Calculated properties

According to r²SCAN+SOC, K3TlBi2S6 (C2/m) has a spin-orbit-induced spin splitting in the valence band of 0.00 meV, a valence-band spin-splitting constant of 0.00 eV Å, a spin splitting of the conduction band of 0.00 meV and a conduction-band spin-splitting coefficient α of 0.00 eV Å.

At the r²SCAN+rVV10 level, the (010) surface of AgAlTeSe (Cc) (ending in AlSe over AgTe, from the bulk band edges) shows a surface electron affinity (EA) of 3.98 eV.

At the r²SCAN+rVV10 and r²SCAN level, orthorhombic Ba4 O1 P2 (Cmce, #64) shows a band center of the strongest IR absorption of 150 cm⁻¹, a band strength A of the most intense IR absorption of 1041 km/mol, a total infrared intensity of 4693 km/mol and a maximum polar LO phonon wavenumber of 397 cm⁻¹.

At the r²SCAN level, orthorhombic Ba1 F4 H2 O2 Te1 (Pmn21, #31) (remark: signs depend on the cell's orientation) shows a piezo constant e15 of 0.18 C/m2, a piezo constant e24 of -0.22 C/m2, a piezo constant e31 of -0.01 C/m2, a piezo constant e32 of -0.38 C/m2 and a piezo constant e33 of 0.07 C/m2.

According to r²SCAN, cubic As12 Fe4 Sn1 (Im-3, #204) has a 3d-projected electron count per Fe site in the occupied bands of 6.9, a mean energy of the filled iron 3d states measured from the Fermi level of -1.92 eV, a 5s-projected electron count per Sn site in the occupied bands of 1.8, a mean energy of the filled tin 5s states measured from the Fermi level of -6.32 eV, a 5p-projected electron count per Sn site in the occupied bands of 1.8 and a 4s-projected electron count per As site in the occupied bands of 1.7.

According to r²SCAN, monoclinic Mn2 Na3 Se6 U1 (C2/m, #12) has an energy above hull (E_hull) of 0.0 meV per atom, an energy of cohesion of 3.82 eV/atom, a calculated density of 5.26 g/cc and a formation energy per atom including spin-orbit coupling of -1.298 eV/atom.

At the r²SCAN level, rhombohedral Al2 Ca1 La4 (R-3m, #166) shows an average Bader charge of Ca of 1.19 e, an average Bader charge of La of 0.68 e and an average Bader charge of Al of -1.96 e.

According to r²SCAN+rVV10, orthorhombic Mn2 Te2 Y5 (Cmcm, #63) has a shear modulus μ of 34.9 GPa, a Young's modulus of elasticity of 87.7 GPa, a Poisson ratio of 0.26, a calculated density of 5.67 g/cc, a bulk modulus of elasticity of 59.8 GPa and a universal anisotropy index A^U of 0.16.